Calculated properties

At the DFT-r2SCAN level, half-Heusler ErAuSn shows a maximum longitudinal piezoelectric stress coefficient of 0.45 C/m2, a longitudinal piezoelectric d constant maximised over direction of 4.1 pC/N, a maximum shear piezoelectric charge constant of 7.1 pC/N, a hydrostatic d coefficient magnitude of 0.0 pC/N, a longitudinal piezoelectric g constant maximised over direction of 22.3 mV m/N and a max. coupling kt² of 0.7 %.

At the DFT-r2SCAN level, orthorhombic RhPS (Pca21) shows a maximum longitudinal piezoelectric stress coefficient of 0.20 C/m2, a longitudinal piezoelectric d constant maximised over direction of 0.9 pC/N, a maximum shear piezoelectric charge constant of 1.7 pC/N, a hydrostatic d coefficient magnitude of 0.0 pC/N, a longitudinal piezoelectric g constant maximised over direction of 5.7 mV m/N and a max. coupling kt² of 0.1 %.

At the DFT-r2SCAN level, rhombohedral AlNb3(AsO4)6 (R3) shows a maximum longitudinal piezoelectric stress coefficient of 0.08 C/m2, a longitudinal piezoelectric d constant maximised over direction of 1.1 pC/N, a maximum shear piezoelectric charge constant of 2.8 pC/N, a hydrostatic d coefficient magnitude of 1.6 pC/N, a longitudinal piezoelectric g constant maximised over direction of 10.5 mV m/N and a max. coupling kt² of 0.1 %.

At the r2SCAN+rVV10 and r2SCAN level, triclinic MgGaAlTeSe3 (P1) shows a maximum longitudinal piezoelectric stress coefficient of 0.21 C/m2, a longitudinal piezoelectric d constant maximised over direction of 4.0 pC/N, a maximum shear piezoelectric charge constant of 7.7 pC/N, a hydrostatic d coefficient magnitude of 0.6 pC/N, a longitudinal piezoelectric g constant maximised over direction of 51.1 mV m/N and a max. coupling kt² of 0.7 %.

According to r2SCAN+rVV10 and HSE06, orthorhombic Cu4Ge3SiO12 (Pmm2) has a maximum longitudinal piezoelectric stress coefficient of 0.03 C/m2, a longitudinal piezoelectric d constant maximised over direction of 0.4 pC/N, a maximum shear piezoelectric charge constant of 1.0 pC/N, a hydrostatic d coefficient magnitude of 0.2 pC/N, a longitudinal piezoelectric g constant maximised over direction of 7.1 mV m/N and a max. coupling kt² of 0.0 %.

At the r2SCAN+rVV10 and r2SCAN level, tetragonal AgIn5S8 (P-42m) shows a maximum longitudinal piezoelectric stress coefficient of 0.37 C/m2, a longitudinal piezoelectric d constant maximised over direction of 8.5 pC/N, a maximum shear piezoelectric charge constant of 16.8 pC/N, a hydrostatic d coefficient magnitude of 0.0 pC/N, a longitudinal piezoelectric g constant maximised over direction of 90.7 mV m/N and a max. coupling kt² of 2.4 %.

According to DFT-r2SCAN, tetragonal MgGaAlO4 (P4122) has a maximum longitudinal piezoelectric stress coefficient of 0.00 C/m2, a longitudinal piezoelectric d constant maximised over direction of 0.0 pC/N, a maximum shear piezoelectric charge constant of 0.1 pC/N, a hydrostatic d coefficient magnitude of 0.0 pC/N, a longitudinal piezoelectric g constant maximised over direction of 0.0 mV m/N and a max. coupling kt² of 0.0 %.

According to r2SCAN+U and HSE06, Mg2MnWO6 (R3) has a maximum longitudinal piezoelectric stress coefficient of 1.21 C/m2, a longitudinal piezoelectric d constant maximised over direction of 9.7 pC/N, a maximum shear piezoelectric charge constant of 19.1 pC/N, a hydrostatic d coefficient magnitude of 3.7 pC/N, a longitudinal piezoelectric g constant maximised over direction of 61.7 mV m/N and a max. coupling kt² of 4.1 %.

According to DFT-r2SCAN, orthorhombic ZnAlON (Pmc21) has a maximum longitudinal piezoelectric stress coefficient of 0.57 C/m2, a longitudinal piezoelectric d constant maximised over direction of 3.0 pC/N, a maximum shear piezoelectric charge constant of 6.0 pC/N, a hydrostatic d coefficient magnitude of 2.3 pC/N, a longitudinal piezoelectric g constant maximised over direction of 35.4 mV m/N and a max. coupling kt² of 1.6 %.

According to r2SCAN+rVV10 and r2SCAN, rhombohedral COS (R3m) has a maximum longitudinal piezoelectric stress coefficient of 0.27 C/m2, a longitudinal piezoelectric d constant maximised over direction of 8.0 pC/N, a maximum shear piezoelectric charge constant of 7.7 pC/N, a hydrostatic d coefficient magnitude of 9.9 pC/N, a longitudinal piezoelectric g constant maximised over direction of 232 mV m/N and a max. coupling kt² of 6.2 %.

According to r2SCAN and HSE06, hexagonal La3CoSiS7 (P63) has a maximum longitudinal piezoelectric stress coefficient of 0.91 C/m2, a longitudinal piezoelectric d constant maximised over direction of 16.3 pC/N, a maximum shear piezoelectric charge constant of 19.5 pC/N, a hydrostatic d coefficient magnitude of 0.6 pC/N, a longitudinal piezoelectric g constant maximised over direction of 86.0 mV m/N and a max. coupling kt² of 4.5 %.

According to DFT-r2SCAN, triclinic GaPOS3 (P1) has a maximum longitudinal piezoelectric stress coefficient of 0.20 C/m2, a longitudinal piezoelectric d constant maximised over direction of 4.9 pC/N, a maximum shear piezoelectric charge constant of 12.7 pC/N, a hydrostatic d coefficient magnitude of 2.9 pC/N, a longitudinal piezoelectric g constant maximised over direction of 85.1 mV m/N and a max. coupling kt² of 1.0 %.

According to DFT-r2SCAN, orthorhombic LaBS3 (Pna21) has a maximum longitudinal piezoelectric stress coefficient of 0.32 C/m2, a longitudinal piezoelectric d constant maximised over direction of 5.9 pC/N, a maximum shear piezoelectric charge constant of 10.5 pC/N, a hydrostatic d coefficient magnitude of 2.6 pC/N, a longitudinal piezoelectric g constant maximised over direction of 51.1 mV m/N and a max. coupling kt² of 1.2 %.

According to DFT-r2SCAN, tetragonal MgGa2SiAs4 (I-42m) has a maximum longitudinal piezoelectric stress coefficient of 0.07 C/m2, a longitudinal piezoelectric d constant maximised over direction of 0.7 pC/N, a maximum shear piezoelectric charge constant of 1.2 pC/N, a hydrostatic d coefficient magnitude of 0.0 pC/N, a longitudinal piezoelectric g constant maximised over direction of 6.0 mV m/N and a max. coupling kt² of 0.0 %.

According to DFT-r2SCAN, Ag4CdSi2S7 (Cc) has a maximum longitudinal piezoelectric stress coefficient of 0.39 C/m2, a longitudinal piezoelectric d constant maximised over direction of 11.2 pC/N, a maximum shear piezoelectric charge constant of 20.3 pC/N, a hydrostatic d coefficient magnitude of 2.6 pC/N, a longitudinal piezoelectric g constant maximised over direction of 124 mV m/N and a max. coupling kt² of 2.4 %.

At the r2SCAN+rVV10 and r2SCAN level, tetragonal Ag4ZrSe4 (I-42m) shows a maximum longitudinal piezoelectric stress coefficient of 0.26 C/m2, a hydrostatic d coefficient magnitude of 0.0 pC/N and a largest thin-film piezoelectric coefficient e31,f of 0.46 C/m2.

According to DFT-r2SCAN, tetragonal CuBO2 (I-42d) has a maximum longitudinal piezoelectric stress coefficient of 0.28 C/m2, a longitudinal piezoelectric d constant maximised over direction of 1.6 pC/N, a maximum shear piezoelectric charge constant of 6.6 pC/N, a hydrostatic d coefficient magnitude of 0.0 pC/N, a longitudinal piezoelectric g constant maximised over direction of 16.8 mV m/N and a max. coupling kt² of 0.3 %.

According to r2SCAN+rVV10 and r2SCAN, tetragonal BaSe3 (P-421m) has a maximum longitudinal piezoelectric stress coefficient of 0.22 C/m2, a longitudinal piezoelectric d constant maximised over direction of 3.8 pC/N, a maximum shear piezoelectric charge constant of 7.1 pC/N, a hydrostatic d coefficient magnitude of 0.0 pC/N, a longitudinal piezoelectric g constant maximised over direction of 31.6 mV m/N and a max. coupling kt² of 0.6 %.

At the r2SCAN and HSE06 level, EuB4O7 (Pmn21) shows a maximum longitudinal piezoelectric stress coefficient of 0.54 C/m2, a longitudinal piezoelectric d constant maximised over direction of 1.7 pC/N, a maximum shear piezoelectric charge constant of 2.6 pC/N, a hydrostatic d coefficient magnitude of 2.7 pC/N, a longitudinal piezoelectric g constant maximised over direction of 20.6 mV m/N and a max. coupling kt² of 1.1 %.

According to DFT-r2SCAN, Tl3AsO4 (P63) has a maximum longitudinal piezoelectric stress coefficient of 0.56 C/m2, a longitudinal piezoelectric d constant maximised over direction of 20.2 pC/N, a maximum shear piezoelectric charge constant of 18.4 pC/N, a hydrostatic d coefficient magnitude of 12.9 pC/N, a longitudinal piezoelectric g constant maximised over direction of 126 mV m/N and a max. coupling kt² of 6.4 %.

At the r2SCAN+rVV10 and r2SCAN level, Mg4TeSe3 (R3m) shows a maximum longitudinal piezoelectric stress coefficient of 0.27 C/m2, a longitudinal piezoelectric d constant maximised over direction of 5.4 pC/N, a maximum shear piezoelectric charge constant of 9.1 pC/N, a hydrostatic d coefficient magnitude of 0.4 pC/N, a longitudinal piezoelectric g constant maximised over direction of 86.4 mV m/N and a max. coupling kt² of 1.5 %.

At the DFT-r2SCAN level, tetragonal ordered Mg0.8Cd0.2S (I-4m2) shows a maximum longitudinal piezoelectric stress coefficient of 0.35 C/m2, a longitudinal piezoelectric d constant maximised over direction of 5.8 pC/N, a maximum shear piezoelectric charge constant of 10.4 pC/N, a hydrostatic d coefficient magnitude of 0.0 pC/N, a longitudinal piezoelectric g constant maximised over direction of 92.3 mV m/N and a max. coupling kt² of 2.0 %.

According to DFT-r2SCAN, α-CdSO4 (Pmn21) has a maximum longitudinal piezoelectric stress coefficient of 1.16 C/m2, a longitudinal piezoelectric d constant maximised over direction of 21.6 pC/N, a maximum shear piezoelectric charge constant of 37.6 pC/N, a hydrostatic d coefficient magnitude of 17.4 pC/N, a longitudinal piezoelectric g constant maximised over direction of 163 mV m/N and a max. coupling kt² of 15.8 %.

At the r2SCAN+rVV10 and r2SCAN level, tetragonal BaSiP2 (I-42d) shows a maximum longitudinal piezoelectric stress coefficient of 0.38 C/m2, a longitudinal piezoelectric d constant maximised over direction of 5.3 pC/N, a maximum shear piezoelectric charge constant of 17.5 pC/N, a hydrostatic d coefficient magnitude of 0.0 pC/N, a longitudinal piezoelectric g constant maximised over direction of 39.3 mV m/N and a max. coupling kt² of 1.2 %.